Computed values

BaTb2ZnO5 [Pnma] by r2SCAN meta-GGA (remark: 4f moments left out) => total magnetic moment 0.00 μB per formula unit
Am2ClF6 [C2/m] by r2SCAN meta-GGA => total magnetic moment 11.00 μB per formula unit
RbCu2Sb2 [C2/m] by r2SCAN+rVV10 => total magnetic moment 0.00 μB per formula unit
HfRu3 [Pm-3m] by SCAN (remark: doubtful) => total magnetic moment 0.00 μB per formula unit
Lu3GaO6 [Ia-3] by r2SCAN+U => total magnetic moment 0.00 μB per formula unit
Tm(OH)3 [R3c] by optB86b-vdW (remark: 4f moments left out) => total magnetic moment 0.00 μB per formula unit
Sr2Ir [Fm-3m] by DFT (PBE) => total magnetic moment 0.00 μB per formula unit
LiScSn [P4/nmm] by r2SCAN meta-GGA => total magnetic moment 0.00 μB per formula unit
ErCoB [P4/nmm] by r2SCAN meta-GGA (remark: 4f moments left out) => total magnetic moment 0.00 μB per formula unit
As2Te2Se [C2/m] by r2SCAN+D4 => total magnetic moment 0.00 μB per formula unit
Cd2TiF6 [R-3] by r2SCAN+U => total magnetic moment 0.00 μB per formula unit
KGdSiS4 [P2_1/m] by PBE+U (remark: other calculations of this phase find no net moment) => total magnetic moment 7.0 μB per formula unit
VSe [Cmcm] by HSE06 hybrid DFT => total magnetic moment 0.00 μB per formula unit
FeNiBe2 [P4/mmm] by r2SCAN meta-GGA => total magnetic moment 2.13 μB per formula unit
antifluorite Cu2Te by HSE06+D3 => total magnetic moment 0.00 μB per formula unit
Heusler Co2FeIn by revTPSS => total magnetic moment 5.13 μB per formula unit